- LuAgSe2 [R3m]: at 0 K, r2SCAN+rVV10 largest clamped electro-optic coefficient 2.79 pm/V, clamped n³r along the optimal direction 53.7 pm/V, maximum ratio of clamped n³r to the dielectric constant in the field direction 3.88 pm/V
- Ca2CoH5 [I4mm], gap: HSE06, wavelength: 589, thickness: 500: r²SCAN theoretical Kane parameter Ep for the transition across the lowest direct bandgap 0.32 eV
- GaAsO4 [P-421m]: r2SCAN+rVV10 net magnetic moment μ 0.00 μ_B/atom
- RaGaReN4 [I-4]: r²SCAN formation enthalpy -0.53 eV atom⁻¹
- ordered Ge0.5Si0.5O2 [I41md]: r²SCAN theoretical energy gap 3.38 eV
- Pd2TeCl2 [C2/c]: derived from perturbation theory for the dielectric response (r2SCAN) partial birefringence nγ − nβ 0.753
- LaSiI [P-3m1]: r2SCAN+rVV10 net magnetic moment μ 0.00 μ_B/atom
- Be3SiO5 [Cmc21]: r²SCAN G-modulus 101 GPa, elastic modulus (E) 256 GPa